Simulation summary

At the PBE+D3(BJ) level, ordered MoS1.5Se0.5 (P-3m1) shows a volume of the unit cell of 214.3 Å³ and a number of atoms in the cell of 12.
According to EAM (force field), ZrTi3Ag2Cu2 (I4mm) (remark: doubtful: it relaxed to a cell whose proportions differ from the given one's by over 8%) has a volume of the unit cell (16 atoms) of 269.4 Å³ and a volume per atom of 16.84 Å³.
At the DFT (LDA) level, SnSiO4 (I-4) shows a volume of the unit cell of 190.8 Å³, a number of formula units Z of 2 and a volume per atom of 15.90 Å³.
According to PET-OMat-S (machine-learned potential), TaSi2C3 (I-4m2) has a volume of the unit cell (Z = 2) of 140.7 Å³.
According to SevenNet-l3i5 (machine-learned potential), Rb3ClBr2 (P-3m1) has a volume of the unit cell of 247.6 Å³ and a number of atoms in the cell of 6.
At the DFT-r2SCAN level, GaN2SnTi4 (P-6m2) shows a volume of the unit cell of 108.6 Å³ and a number of atoms in the cell of 8.
According to DFT-r2SCAN, BK2Pt4 (I4/mmm) has a volume of the unit cell of 323.5 Å³ and a number of atoms in the cell of 14.
At the HSEsol level, C4GaNSi4 (R3m) shows a volume of the unit cell (hexagonal axes, Z = 3) of 309.9 Å³.
According to PBE+D3(BJ), CdN2Si (P-6m2) has a volume of the unit cell (Z = 1) of 57.16 Å³.
According to DFT-r2SCAN, IrOsTi3 (Cmcm) has a volume of the unit cell (20 atoms) of 299.4 Å³.
At the PBEsol+D3(BJ) level, As2Ga3Sb (P3m1) shows a volume of the unit cell (6 atoms) of 146.4 Å³ and a volume per atom of 24.39 Å³.
At the MACE-MPA-0 (machine-learned potential) level, CoMgRhZr (P-42m) shows a volume of the unit cell of 253.1 Å³ and a number of atoms in the cell of 16.
According to DFT-PBE, InCuSnBi (P3m1) has a volume of the unit cell of 104.6 Å³ and a number of atoms in the cell of 4.
At the rSCAN level, Ba2LuNbO6 (Fm-3m) shows a volume of the unit cell (Z = 4) of 589.0 Å³.
According to DFT-r2SCAN, Ga4O12SnZr2 (C2/m) has a volume of the unit cell of 459.4 Å³ and a number of formula units Z of 2.
According to DFT-r2SCAN, BaAuGe2 (Cmcm) has a volume of the unit cell (Z = 4) of 421.4 Å³ and a volume per atom of 26.34 Å³.